First-principles data

1. Sr8Sb4OF2 [I4/mmm, No. 139]: DFT-HSE06 calculated least direct gap 1.54 eV, calculated band gap with spin-orbit coupling 1.35 eV, calculated least direct gap with spin-orbit coupling 1.35 eV